MgZrWN4 [P-1, no. 2], without spin polarization
functional: r2SCAN
E_f: -1.03 eV atom⁻¹

YbHg3(10-10) slab [P6_3/mmc, no. 194], 11.2 Å thin film
functional: HSE06
E_vac − EF: 3.29 eV